vdW-DF-cx run on LaIrSi3 (No. 107) finished: unit cell volume (Z = 2) = 180.9 Å³, volume per atom = 18.09 Å³
PBE+D3(BJ) run on HfSnS4 (P-3m1) finished: volume of the unit cell (6 atoms) = 132.2 Å³, volume per atom = 22.03 Å³
r²SCAN+rVV10 run on Ca2LaSiN (P4/mmm) finished: unit-cell volume = 114.0 Å³, number of formula units Z = 1
PET-OMat-S (machine-learned potential) run on Ti2Sb2TeSe (No. 44) finished: conventional cell volume = 268.3 Å³, number of formula units Z = 2
MACE-MPA-0 (machine-learned potential) run on Nb5S2 (No. 139) finished: cell volume = 254.3 Å³, number of atoms in the cell = 14
PET-OMAD-S (machine-learned potential) run on MgY2Ag (No. 46) (remark: doubtful: it relaxed to a cell whose proportions differ from the given one's by over 8%) finished: unit cell volume = 787.1 Å³, number of formula units Z = 8
r²SCAN-L run on RuBe4Al (No. 216) finished: unit-cell volume (24 atoms) = 227.8 Å³
MS-PBEl run on PbBi2SnO6 (R3) finished: unit cell volume (hexagonal axes) = 488.7 Å³, number of formula units Z = 3
optB88-vdW run on Nb3Co2Al3 (No. 189) finished: cell volume = 123.2 Å³, number of atoms in the cell = 8, volume per atom = 15.40 Å³
PBEsol run on MgPtO3 (Cmcm) finished: unit cell volume = 202.0 Å³, number of formula units Z = 4
PBEsol run on TaPd2 (No. 139) finished: cell volume = 93.17 Å³, number of formula units Z = 2
LDA run on PdAg (No. 221) finished: unit cell volume (Z = 1) = 30.30 Å³
spline MEAM (force field) run on alpha-Ti (P63/mmc) finished: unit cell volume = 34.79 Å³, number of atoms in the cell = 2
PBEsol run on CaTiPb2O6 (No. 99) finished: volume of the conventional unit cell (Z = 1) = 139.9 Å³
r2SCAN run on NiAg2Mn2O6 (No. 146) finished: unit cell volume (hexagonal axes, 33 atoms) = 376.0 Å³
HSE06 run on HfNb2Ga4 (Immm) finished: unit cell volume (Z = 2) = 235.5 Å³
PBEsol run on In2AlAs3 (No. 119) finished: conventional cell volume (12 atoms) = 315.7 Å³
HSE06 run on SrCrO2 (No. 123) finished: volume of the unit cell = 54.40 Å³, number of formula units Z = 1, volume per atom = 13.60 Å³
r2SCAN run on Ni5Pd3 (No. 123) finished: unit cell volume = 98.16 Å³, number of formula units Z = 1, volume per atom = 12.27 Å³
r²SCAN+rVV10 run on Na2BiSbSe4 (No. 10) finished: volume of the unit cell (Z = 1) = 207.0 Å³
SOGGA run on Y2GeSe (No. 166) finished: volume of the conventional unit cell (hexagonal axes, 12 atoms) = 284.7 Å³
MACE-MPA-0 (machine-learned potential) run on Ca2ZnN2 (No. 139) finished: unit cell volume (Z = 2) = 162.6 Å³
r²SCAN+SOC run on WIr2Cu (No. 139) finished: conventional cell volume (8 atoms) = 111.7 Å³, volume per atom = 13.96 Å³
PET-OMat-S (machine-learned potential) run on YbIn2O4 (No. 12) finished: unit-cell volume = 214.1 Å³, number of formula units Z = 2, volume per atom = 15.29 Å³